Ti3MoCo2Si3 in No. 38 by MACE-MPA-0 (machine-learned potential) → unit cell volume (Z = 2) 245.6 Å³
RbLi2Sc3O6 in R3m by r2SCAN+rVV10 → unit cell volume (hexagonal axes) 412.9 Å³, number of atoms in the cell 36
AgCu2SbO4 in No. 71 by r2SCAN+rVV10 → unit cell volume 217.3 Å³, number of formula units Z 2
BeCd3Te4 in No. 121 by PET-OMAD-S (machine-learned potential) → unit cell volume (16 atoms) 490.6 Å³
CdZnAsI in No. 160 by PBEsol → unit cell volume (hexagonal axes) 363.4 Å³, number of atoms in the cell 12
Sr3Si4P6 in No. 11 by r2SCAN → unit cell volume 588.1 Å³, number of formula units Z 2
WTa2S5Te in No. 156 by r2SCAN+D3(BJ) → unit cell volume (Z = 1) 178.7 Å³
TiGeO4 in Cmmm by r2SCAN → unit cell volume 119.1 Å³, number of atoms in the cell 12
BaNiBN in No. 129 by PBE → unit cell volume 121.4 Å³, number of formula units Z 2
NbMnIrAl in No. 216 by r2SCAN+rVV10 → unit cell volume (Z = 4) 224.0 Å³
K2Te in Fm-3m by r2SCANh → unit cell volume (12 atoms) 547.2 Å³
MgCdZn2Te4 in P3m1 by SevenNet-l3i5 (machine-learned potential) → unit cell volume 260.4 Å³, number of formula units Z 1